MnFe4Co (space group P3m1, #156); DFT-PBEsol; unit cell volume: 59.40 Å³; number of formula units Z: 1
ZnHgSeTe (space group Pmm2); Stillinger-Weber (force field); conventional cell volume (4 atoms): 112.0 Å³
BeZn2CdTe4 (space group Pm); DFT-r2SCAN; unit cell volume: 228.1 Å³; number of formula units Z: 1
C54 TiGe2 (space group Fddd, #70); MACE-MPA-0 (machine-learned potential); unit cell volume: 385.1 Å³; number of formula units Z: 8; volume per atom: 16.05 Å³
ordered In0.25Ga0.75As (space group Amm2, #38); GFN1-xTB (tight binding); conventional cell volume: 389.3 Å³; number of atoms in the cell: 16; volume per atom: 24.33 Å³
Y2NiCu3Ga4 (space group P-4m2, #115); DFT-r2SCAN; cell volume (10 atoms): 165.9 Å³
Y4Ir2Pd (space group R-3m, #166); DFT-r2SCAN; unit-cell volume (hexagonal axes): 478.6 Å³; number of atoms in the cell: 21
Pt2AuSn6 (space group P-31m, #162); DFT-PBEsol; conventional cell volume: 220.7 Å³; number of formula units Z: 1; volume per atom: 24.52 Å³
BaPbNb2O6 (space group Fm-3m, #225); DFT-r2SCAN; unit cell volume (40 atoms): 543.0 Å³
TiNbSiGe (space group Cm, #8); DFT-PBE; unit cell volume: 127.8 Å³; number of atoms in the cell: 8
Ca9Y2O12 (space group C2/m, #12); DFT-HSE06; volume of the unit cell (92 atoms): 1333 Å³
Zr4ZnGa (space group P4/mcc, #124); DFT-r2SCAN; volume of the conventional unit cell (Z = 2): 242.7 Å³